* BiCoTeO₆ (space group P-31c), at T = 300 K: r2SCAN+U frequency below which heat is carried in 100 nm grains (50%) 103 cm-1, frequency below which heat is carried in 100 nm grains (90%) 318 cm-1
* SnGe₁₃ (space group I-4m2): PBEsol elastic Debye temperature 326.3 K